At the r2SCAN + spin-orbit coupling level, orthorhombic BaSi2 in Pnma (remark: The undoped crystal's own electrons and holes change the coefficient by 10 μV/K or more up to 10¹⁸ per cm³ at 900 K, and the second set's often at heavier doping and lower temperature too. Those values hang on the gap, and on giving electrons and holes the same relaxation time. r2SCAN usually makes a gap too narrow. HSE06 gives these bands a gap of 1.28 eV) shows an intrinsic Seebeck coefficient at 600 K with DOS scattering of 207 μV K⁻¹ and an intrinsic Seebeck coefficient at 900 K with DOS scattering of 105 μV K⁻¹.

At the r2SCAN + spin-orbit coupling level, intermetallic HoCuPb in P6$_3$mc (remark: The undoped crystal's own electrons and holes change the coefficient by 10 μV/K or more up to 10²⁰ per cm³ at 300 K, up to 10²⁰ at 600 K and up to 10²¹ at 900 K, and the second set's often at heavier doping and lower temperature too. Those values, of which some even have their sign reversed, hang on the overlap, and on giving electrons and holes the same relaxation time. r2SCAN can close a real gap. In the DFT code and without spin-orbit coupling, HSE06 gives these bands no gap) shows an intrinsic Seebeck coefficient at 300 K with DOS scattering of 5 μV K⁻¹, an intrinsic Seebeck coefficient at 600 K with DOS scattering of 14 μV K⁻¹ and an intrinsic Seebeck coefficient at 900 K with DOS scattering of 18 μV K⁻¹.

According to HSE06 + spin-orbit coupling, half-Heusler HfPdSn in F-43m has an intrinsic Seebeck coefficient at 300 K with DOS scattering of -434 μV K⁻¹, an intrinsic Seebeck coefficient at 600 K with DOS scattering of -205 μV K⁻¹ and an intrinsic Seebeck coefficient at 900 K with DOS scattering of -132 μV K⁻¹.

At the HSE06 + spin-orbit coupling level, BaIn2As2 in P2/m shows an intrinsic Seebeck coefficient at 600 K with DOS scattering of -554 μV K⁻¹ and an intrinsic Seebeck coefficient at 900 K with DOS scattering of -374 μV K⁻¹.